First-principles data

With HSEsol, we obtain for Na4Li8Sn3Te2S10 in #5 a computed Eg of 1.68 eV.

Calculations on TiVAl2 in #123 with DFT-r2SCAN yield a R at λ = 450 nm of 54 %, a R at λ = 550 nm of 52 %, a R at λ = 633 nm of 53 % and a R at λ = 650 nm of 53 %.

Calculations on LaTi4N6 in Cmcm with DFT-r2SCAN yield a lanthanum electric field gradient (Vzz) of -12.5 ×10²¹ V/m², a η of the EFG at La of 0.75, an abs(CQ) for La of 62.3 MHz and a highest NQR transition frequency for La of 12.5 MHz.

With rVV10, we obtain for ZrW3Se7Te in #156 a lowest zone-center optical phonon frequency (negative if imaginary) of 12.62 cm-1.

Calculations on AgMg2InSe4 in I-42m (at 300 K) with r2SCAN+rVV10 yield a frequency at 50% cumulative lattice thermal conductivity of 26 cm-1 and a frequency at 90% cumulative lattice thermal conductivity of 88 cm-1.

With DFT-r2SCAN, we obtain for La2NiO2 in #139 (on the lattice of La2NiN2) a lowest zone-center optical phonon frequency (negative if imaginary) of 95.85 cm-1.

With DFT-r2SCAN, we obtain for NbMoGaC in #164 an electron occupation of the 4d subshell per niobium atom of 4.1, a normalized first moment of the occupied Nb 4d projected density of states about EF of -3.38 eV, an electron occupation of the 4d subshell per molybdenum atom of 5.2, a normalized first moment of the occupied Mo 4d projected density of states about EF of -3.49 eV, an electron occupation of the 4s subshell per gallium atom of 1.1 and a normalized first moment of the occupied Ga 4s projected density of states about EF of -6.74 eV.

Calculations on TaMoCSe2 in P3m1 with r2SCAN+D3(BJ) (remark: without LO-TO splitting) yield a highest-frequency Γ mode without LO–TO splitting of 628 cm-1.

Calculations on YMg10Ag2 in #69 with DFT-r2SCAN yield a stiffness coefficient c11 of 100 GPa, a stiffness coefficient c12 of 20.3 GPa, a stiffness coefficient c13 of 24.2 GPa, a stiffness coefficient c22 of 80.9 GPa, a stiffness coefficient c23 of 41.8 GPa and a stiffness coefficient c33 of 80.0 GPa.

Calculations on lanthanum nickel borocarbide in #139 with DFT-r2SCAN yield a root-mean-square displacement of lanthanum along the c axis at 298 K of 0.079 Å, a 298 K rms displacement ⟨u_⊥c²⟩^(1/2) of lanthanum atoms of 0.063 Å, a root-mean-square displacement of nickel along the c axis at 298 K of 0.069 Å, a 298 K rms displacement ⟨u_⊥c²⟩^(1/2) of nickel atoms of 0.075 Å, a root-mean-square displacement of boron along the c axis at 298 K of 0.080 Å and a 298 K rms displacement ⟨u_⊥c²⟩^(1/2) of boron atoms of 0.079 Å.

Calculations on La2Ag2O5 in C2/m (at 4 GPa) with DFT-PBEsol yield a mean atomic volume of 14.3 Å3/atom.

Calculations on CdHg3S2Te2 in #160 with DFT-HSE06 yield a computed Eg of 0.00 eV.

With r2SCAN+rVV10, we obtain for K2NiVS4 in #70 a F_vib(50 K) of 37 meV/atom, a F_vib(100 K) of 33 meV/atom, a F_vib(200 K) of 14 meV/atom, a F_vib(298 K) of -15 meV/atom, a F_vib(600 K) of -145 meV/atom and a F_vib(1000 K) of -376 meV/atom.

With DFT-r2SCAN, we obtain for SrRhTeO6 in #163 an electron eff. mass (ab plane) of 5.2 m_e and a me*[001] of 9.3 m_e.

With r2SCAN+U+rVV10, we obtain for MnFe2Br8 in #12 a conduction-band effective mass of 18.00 m_e.

With r2SCAN+D3(BJ), we obtain for sodium hexabromoplatinate(IV) in #148 a formation energy of -1.20 eV atom⁻¹. As measured, Na2PtBr6 (phase not stated) has a formation enthalpy of -221.8 kcal/mol (298 K).